Computed values

1. Mn12O5F19 (P1, #1): r2SCAN+U orbital-resolved DOS at E_F for Mn 3d (eV⁻¹ per Mn atom) 0.20, orbital-resolved DOS at E_F for O 2p (eV⁻¹ per O atom) 0.26, orbital-resolved DOS at E_F for F 2p (eV⁻¹ per F atom) 0.036
2. LiAuSrSi2 (I-4m2, #119): DFT-HSE06 V/N 19.4 Å^3/atom